First-principles data

| crystal | space group | method | result |
|---|---|---|---|
| Bi4Rh2Mg | R-3m | MACE-MPA-0 (machine-learned potential) | cell volume (hexagonal axes, 21 atoms) 526.8 Å³ |
| Zn2MnSr2As2O2 | I4/mmm | r2SCAN | cell volume (18 atoms) 318.2 Å³ |
| Hf2UMgN4 | I4/mmm | r2SCAN | cell volume 194.4 Å³; number of atoms in the cell 16 |
| Rh2LaAs2 | P4/nmm | r2SCAN | cell volume 186.4 Å³; number of formula units Z 2 |
| Ga2Ni9Nb | P4/mmm | PBEsol | cell volume (Z = 1) 135.1 Å³ |
| stage-2 lithiated graphite (LiC12) | - | r2SCAN+D4 | cell volume (13 atoms) 111.2 Å³ |
| HfSiC2 | Pmm2 | PBEsol | cell volume 48.85 Å³; number of atoms in the cell 4; volume per atom 12.21 Å³ |
| MgPt2Zn2Ga2 | R-3m | r2SCAN | cell volume (hexagonal axes) 333.5 Å³; number of atoms in the cell 21; volume per atom 15.88 Å³ |